Formula; Symmetry; Case; Functional; Band gap of the r2SCAN run from which G0W0 starts [eV]
rhombohedral IrB6O12; R-3; start: r²SCAN; DFT (r2SCAN); 1.00